DFT results

| Compound | System | Functional | Elastic strain energy [meV per atom] | Average of the two in-plane principal stresses (tension taken as positive) [GPa] |
|---|---|---|---|---|
| half-Heusler NiSbSc | +1% (111) biaxial strain | rSCAN | 2.583 | 2.231 |